First-principles data

tetragonal perovskite SrSnO3, conduction-band electrons
functional: HSE06 with spin–orbit coupling
S at carrier concentration 1e+18 cm⁻³ and T = 900 K: -480 μV K⁻¹
S at carrier concentration 1e+19 cm⁻³ and T = 900 K: -285 μV K⁻¹
S at carrier concentration 1e+20 cm⁻³ and T = 900 K: -115 μV K⁻¹